silver sodium indium iodide Ag₂NaInI₄ (space group #10), same cell size and shape as K₂NaInI₄
functional: r²SCAN
lowest Γ-point phonon frequency excluding acoustic modes (imaginary reported as negative): -53.32 cm-1
⟨ε_∞⟩: 4.574
polarization-averaged long-wavelength refractive index: 2.139

W₃Hg intermetallic (space group #223), same cell size and shape as Ta₃Hg
functional: SevenNet-0 (machine-learned potential)
lowest Γ-point phonon frequency excluding acoustic modes (imaginary reported as negative): -81.76 cm-1

Sn₃Si₄C₃ (space group #160)
functional: PBEsol
lowest Γ-point phonon frequency excluding acoustic modes (imaginary reported as negative): 30.81 cm-1

HfNbCS (space group P-6m2)
functional: PET-MAD-S 1.6 (machine-learned potential)
lowest Γ-point phonon frequency excluding acoustic modes (imaginary reported as negative): 76.10 cm-1

B₇NP₆ (space group #119), under uniaxial strain of -2.4% in the [001] direction
functional: r²SCAN
lowest Γ-point phonon frequency excluding acoustic modes (imaginary reported as negative): -135.2 cm-1

Bi2Sb2S3Te3 (space group R-3m)
functional: PET-MAD-S 1.6+D3(BJ) (machine-learned potential)
lowest Γ-point phonon frequency excluding acoustic modes (imaginary reported as negative): 17.89 cm-1

V₅Ni intermetallic (space group #10)
functional: r²SCAN
lowest Γ-point phonon frequency excluding acoustic modes (imaginary reported as negative): 143.6 cm-1

Cd₆SSe₂Te₃ (space group #25)
functional: Stillinger-Weber (force field)
lowest Γ-point phonon frequency excluding acoustic modes (imaginary reported as negative): 45.48 cm-1